Calculated properties

Task: estimate the CHGNet 0.3.0 (machine-learned potential) result for Ba2NBr (R-3m).
Answer: unit cell volume (hexagonal axes, 12 atoms) 364.1 Å³

Q: What does r2SCAN give for rh-In2O3?
A: The unit cell volume (hexagonal axes, Z = 6) is 382.6 Å³.

Q: What does optB86b-vdW give for SnPb3Se2Te2 (Fmm2)?
A: The unit cell volume (32 atoms) is 1016 Å³.

Task: estimate the r2SCAN+rVV10 result for Mg3Bi2O (Cmcm).
Answer: unit cell volume (24 atoms) 515.8 Å³